Q: What does r²SCAN give for O4Tl2W (10-12) (space group P-3m1)?
A: The surface energy σ is 0.2 J/m².

Q: What does r2SCAN+rVV10 give for GeNd4S3 (001) (space group I4/mmm)?
A: The surface energy σ is 0.9 J/m².

Task: estimate the PET-OMat-S (machine-learned potential) result for Al4Ni5Zr (110) (space group P4/mmm) (6.1 Å thick film).
Answer: surface energy σ 1.5 J/m²

Q: What does r2SCAN+rVV10 give for the (010) surface of KMnCl3 (space group Pnma)?
A: The surface energy σ is 0.4 J/m².

Task: estimate the r²SCAN result for the (100) surface of monoclinic SiP2O7 (space group P21/c) (ending in 2 O over O and O).
Answer: surface energy σ 0.9 J/m²

Task: estimate the r2SCAN+rVV10 result for the (11-20) surface of Sr7V4O17 (space group R-3m).
Answer: surface energy σ 0.8 J/m²

Task: estimate the r²SCAN result for GaMn2SiTh (001) (space group I4mm).
Answer: surface energy σ 1.8 J/m²

Task: estimate the r²SCAN result for pyroxene-type BiGaO3 (010) (remark: may be polar).
Answer: surface energy σ 2.0 J/m²

Q: What does r²SCAN give for CFLa (100) (space group C2/m) (F termination above La)?
A: The surface energy σ is 1.2 J/m².

Q: What does r²SCAN give for AlOZr6 (21-31) (space group R-3)?
A: The surface energy σ is 1.7 J/m².

Q: What does r²SCAN give for BaCrS2 (100) (space group P4/nmm) (11.4 Å thick film)?
A: The surface energy σ is 0.6 J/m².

Q: What does r2SCAN+rVV10 give for HgTe3Zn2 (010) (space group Cc)?
A: The surface energy σ is 0.3 J/m².

Task: estimate the r²SCAN result for Hf18Li5MgN24 (100) (space group Cm).
Answer: surface energy σ 1.5 J/m²

Task: estimate the r²SCAN result for Hf2Ir2La (001) (space group I4/mmm).
Answer: surface energy σ 1.4 J/m²

Task: estimate the r²SCAN result for IrO6Y2 (011) (space group P21/c) (O termination above Y, O and O).
Answer: surface energy σ 0.8 J/m²

Q: What does r²SCAN give for Au2Gd2Sn (201) (space group P4/mbm) (Au termination above Gd)?
A: The surface energy σ is 1.0 J/m².

Task: estimate the r²SCAN result for Cu2Si2Sr (102) (space group I4/mmm).
Answer: surface energy σ 1.1 J/m²

Task: estimate the r²SCAN result for Co8Fe (301) (space group I4/mmm).
Answer: surface energy σ 2.5 J/m²

Q: What does r²SCAN give for the (111) surface of Zr3Ru2OsB3 (space group Amm2)?
A: The surface energy σ is 3.0 J/m².

Q: What does r2SCAN+D4 give for Ga2PtTe7V2 (0001) (space group P3m1) (alternate slab termination)?
A: The surface energy σ is 0.1 J/m².

Task: estimate the r2SCAN+SOC result for HfNbSnTi (110) (space group P4mm) (12.3 Å thick film) (remark: doubtful: it includes the strain energy of another functional's geometry).
Answer: surface energy σ 1.6 J/m²

Q: What does r²SCAN give for Ca17CuMo5O36Re (10-2) (space group P1) (remark: perhaps lowered by a distortion)?
A: The surface energy σ is 1.0 J/m².

Task: estimate the MACE-MPA-0 (machine-learned potential) result for Mo6Ta (0001) (space group R-3m) (12.7 Å thick film).
Answer: surface energy σ 3.4 J/m²

Q: What does LDA give for B3Co2NiTaW2 (012) (space group P21/c) (NSP calculation)?
A: The surface energy σ is 3.9 J/m².